{"formula": "MoPt2GeSi2", "sg": "Pmc21", "xc": "r2SCAN", "energy above hull [meV/atom]": 10, "cohesive energy [eV/atom]": 5.58, "states at Fermi level [per eV per atom]": 0.19, "unenhanced Sommerfeld coefficient [mJ/(mol K²)]": 2.70, "density [g/cm³]": 11.26, "formation energy with spin-orbit coupling [eV/atom]": -0.529}
{"formula": "Cr3Nb6O11", "sg": "P-3m1", "xc": "r2SCAN+U", "energy above hull [meV/atom]": 90, "states at Fermi level [per eV per atom]": 0.22, "unenhanced Sommerfeld coefficient [mJ/(mol K²)]": 10.4, "density [g/cm³]": 6.13}
{"formula": "BaV6Se8", "sg": "R-3", "xc": "r2SCAN", "energy above hull [meV/atom]": 123, "cohesive energy [eV/atom]": 4.46, "states at Fermi level [per eV per atom]": 0.59, "unenhanced Sommerfeld coefficient [mJ/(mol K²)]": 21.0, "density [g/cm³]": 5.40}
{"formula": "Na3U2TiS6", "sg": "C2/m", "xc": "r2SCAN", "energy above hull [meV/atom]": 27, "cohesive energy [eV/atom]": 4.74, "states at Fermi level [per eV per atom]": 0.26, "unenhanced Sommerfeld coefficient [mJ/(mol K²)]": 7.4, "density [g/cm³]": 4.95, "formation energy with spin-orbit coupling [eV/atom]": -1.687}